Crystal, Space group, Functional, Result
BaAgAs, P63/mmc, DFT-HSE06, volume of the conventional unit cell (Z = 2) 167.6 Å³; volume per atom 27.94 Å³
Ge₃Te₂Se, "Pmmn, no. 59", r²SCAN+rVV10, volume of the conventional unit cell (12 atoms) 302.5 Å³
indium tin iodide (In₂SnI₄), "C2/m, no. 12", WC, volume of the conventional unit cell 597.1 Å³; number of formula units Z 2
In₂Ga₃BSb₆, "Pmm2, no. 25", optB88-vdW, volume of the conventional unit cell (12 atoms) 365.8 Å³